Simulation summary

Within r2SCAN+rVV10, rhombohedral Bi2Se3(0001) with a SnSe(100) (Pnma) overlayer is found to have an interface separation energy of 0.29 J/m^2, a shortest interfacial contact distance of 3.28 Å and an interface dipole (ID) of -0.11 eV.

Ag2TeSeS2 (Cc) was studied in r2SCAN shifted to the HSE06 gap, where its calculated energy difference ΔE (absorption onset minus band gap) equals 0.22 eV, its direct absorption onset at α = 10 μm⁻¹ equals 2.38 eV, its α_dir(589 nm) equals 1.3 per μm and its ideal solar cell efficiency for a 0.5 μm thick absorber with direct absorption only equals 21.0 %.

Within HSE06, a (01-12) slab of rhombohedral BaCa6O(PO4)4 (R-3m, rhombohedral) (top layer half a plane of BaO, then 2 O, from the bulk band edges) is found to have a surface ionization potential of 5.73 eV.

A (111) slab of cubic Ca2InPb (Fm-3m, cubic) was studied in r2SCAN, where its surface formation energy equals 0.66 J/m^2.

Within r2SCAN, tetragonal CaAg2GaS4 (I-42m, tetragonal) is found to have a volume per atom of 20.9 Å³/atom.

tetragonal CaYMn4Ge4 (P4/mmm, tetragonal) was studied in r2SCAN+SOC, where its magnetic anisotropy constant K equals 0.62 MJ/m³ and its magnetic anisotropy ΔE equals 0.18 meV per magnetic atom.

tetragonal Ag2Au6Zn (P4_2/mnm, tetragonal) was studied in r2SCAN, where its interband imaginary permittivity ε″ at 0.5 eV equals 99, its interband imaginary permittivity ε″ at 0.75 eV equals 35, its interband imaginary permittivity ε″ at 1 eV equals 16, its interband imaginary permittivity ε″ at 1.25 eV equals 8.5, its interband imaginary permittivity ε″ at 1.5 eV equals 5.3 and its interband imaginary permittivity ε″ at 2 eV equals 2.6.

Within r2SCAN with HSE06 band edges, a nitrogen vacancy defect (VN) in tetragonal Ca3BN3 (P4/mmm, tetragonal) (1c site at fractional coordinates (0.5, 0.5, 0), growth optimized for forming this defect) (remark: further charges may be stable) is found to have a formation energy (EF = Eg/2) of -0.44 eV.

Within r2SCAN, orthorhombic Mo2Fe3B2 (Cmmm, orthorhombic) is found to have an electronic density of states at the Fermi level N(EF) of 0.43 per eV per atom.

triclinic ordered TaSn0.5Si1.5C3 (P1, triclinic) (in the Ge2SnSi3C6 lattice) was studied in HSE06, where its near-Fermi-level density of states (DOS, window half-width ≈ 0.4 eV) equals 0.168 states/eV per atom.

Within r2SCAN, tetragonal Ba3Er2O5Cl2 (I4/mmm, tetragonal) is found to have an electron effective mass of 0.60 m₀.

InCrTeO6 (P-31c) was studied in r2SCAN+U, where its one-dimensional r.m.s. amplitude of vibration of indium atoms at 0 K equals 0.032 Å, its one-dimensional r.m.s. amplitude of vibration of chromium atoms at 0 K equals 0.035 Å, its one-dimensional r.m.s. amplitude of vibration of tellurium atoms at 0 K equals 0.027 Å and its one-dimensional r.m.s. amplitude of vibration of oxygen atoms at 0 K equals 0.052 Å.